Simulation summary

Calculations on hole-type charge carriers in Mg(HSeO3)2 (space group P21/c) with r2SCAN + spin-orbit coupling (remark: The holes are so heavy that they may hop rather than move in bands, which the calculation assumes) yield a Seebeck coefficient at 600 K (doping 1e+18 per cm³) of 812 μV/K, a Seebeck coefficient at 600 K (doping 1e+19 per cm³) of 614 μV/K, a Seebeck coefficient at 600 K (doping 1e+20 per cm³) of 415 μV/K and a Seebeck coefficient at 600 K (doping 1e+21 per cm³) of 213 μV/K.

Calculations on the (001) surface of CH3NH3AsO2·H2O (space group P21) (ending in H over 2 H (out of 3 H) and C, from the bulk band edges) with r2SCAN+rVV10 yield a surface electron affinity of 0.32 eV.

Calculations on corundum-type Co2O3 with HSE yield a calculated least direct gap of 3.73 eV and a calculated band gap with spin-orbit coupling of 3.64 eV. When Co2O3 (phase not stated) is measured, the band gap is 1.8 eV (approximate value).

With r2SCAN+rVV10, we obtain for Pt3Rh2Se10 (space group P-3m1) a permittivity at 633 nm (ε1) of 4.4 and a permittivity at 633 nm (ε2) of 22.

Calculations on NbV5Mn6 (space group Cmmm) with r²SCAN yield a resistivity times mean free path along worst axis of 12.1 ×10⁻¹⁶ Ω m² and a spin polarisation of current of 25 %.

Calculations on a film of rhombohedral Bi(0001) on anti-Ruddlesden-Popper Ca4P2O(101) with r2SCAN+rVV10 yield a shortest distance across of 2.85 Å and an interface dipole of 1.69 eV.

Calculations on hole-type charge carriers in LaYO3 (space group P21/m) with HSE06 + spin-orbit coupling yield a Seebeck coefficient at 300 K (doping 1e+18 per cm³) of 730 μV/K, a Seebeck coefficient at 300 K (doping 1e+19 per cm³) of 531 μV/K, a Seebeck coefficient at 300 K (doping 1e+20 per cm³) of 333 μV/K and a Seebeck coefficient at 300 K (doping 1e+21 per cm³) of 142 μV/K.

Calculations on NaPu2Br6 (space group R3) with r2SCAN+U yield a nearest neighbours (Na–Br) of 2.94 Å and a nearest neighbours (Pu–Br) of 2.95 Å.